{"formula": "BeCN2", "sg": "I-4m2, #119", "case": "P_N defect, in equilibrium with the competing phases the host would decompose into", "xc": "r2SCAN with HSE06 band edges", "remark": "further charges may be stable", "formation energy at the VBM for charge state +2 [eV]": 4.46, "formation energy at the VBM for charge state +1 [eV]": 4.74, "formation energy at the VBM for charge state 0 [eV]": 6.12, "formation energy at the VBM for charge state -1 [eV]": 10.45, "formation energy at the VBM for charge state -2 [eV]": 12.91}
{"formula": "BiSb3Te6", "sg": "Cm, #8", "case": "H_i defect, at the defect's most favorable μ limit", "xc": "r2SCAN+rVV10 with HSE06 band edges", "formation energy at the VBM for charge state +1 [eV]": 1.47, "formation energy at the VBM for charge state -1 [eV]": 2.15}
{"formula": "BeSnAsP", "sg": "I212121, #24", "case": "Sb_Sn defect, at the defect's most favorable μ limit", "xc": "r2SCAN with HSE06 band edges", "remark": "further charges may be stable", "formation energy at the VBM for charge state +1 [eV]": 0.51, "formation energy at the VBM for charge state 0 [eV]": 1.47}
{"formula": "α-GeTe", "sg": "R3m", "case": "Ga on Ge's site, in the growth that favours it most", "xc": "r2SCAN+rVV10 with HSE06 band edges", "formation energy at the VBM for charge state 0 [eV]": 0.74, "formation energy at the VBM for charge state -1 [eV]": 0.74}